Ti2CO in P63/mmc by DFT-r2SCAN -> net moment 0.00 μB per atom
Na3AuO2 in Ibam by DFT-r2SCAN -> net moment 0.00 μB per atom
orthorhombic Na1 Nd1 Pb2 S4 in Cmmm, #65 by r²SCAN+rVV10 (remark: 4f moments left out) -> net moment 0.00 μB per atom
cubic Ca3 Ge4 Ir4 in I-43m, #217 by r²SCAN+rVV10 -> net moment 0.00 μB per atom
URhGa5 in P4/mmm by DFT-PBE -> net moment 0.00 μB per atom
Y2NiCrO6 in P21/c by DFT-r2SCAN (remark: the magnetic order is undecided) -> net moment 0.40 μB per atom
Na2HgPb in F-43m by DFT-r2SCAN -> net moment 0.00 μB per atom
monoclinic O7 P2 V1 in C2/c, #15 by r²SCAN+U (remark: the magnetic order is undecided) -> net moment 0.00 μB per atom
tetragonal Ba1 Cl4 Cs2 in I-42d, #122 by r²SCAN+rVV10 -> net moment 0.00 μB per atom
tetragonal F6 H1 N1 in I-4m2, #119 by rev-vdW-DF2 -> net moment 0.00 μB per atom
rhombohedral O1 Tl2 in R-3m, #166 by DFT-PBEsol -> net moment 0.00 μB per atom
Fe3IrP2 in Pmc21 by DFT-r2SCAN -> net moment 0.00 μB per atom
Li7Y3Ag2P6 in P31m by r²SCAN+rVV10 -> net moment 0.00 μB per atom
MgVReO7 in P21 by DFT-r2SCAN -> net moment 0.00 μB per atom
tetragonal As1 Nd1 Zr1 in P4/nmm, #129 by DFT-r2SCAN (remark: 4f moments left out) -> net moment 0.18 μB per atom
monoclinic Al1 H1 S2 in Pm, #6 by r²SCAN+D4 -> net moment 0.00 μB per atom